First-principles data

1. tetragonal Al2 Rh3 Ta1 in P4/mmm, tetragonal: DFT (r2SCAN) conventional cell volume 83.94 Å³, number of atoms in the cell 6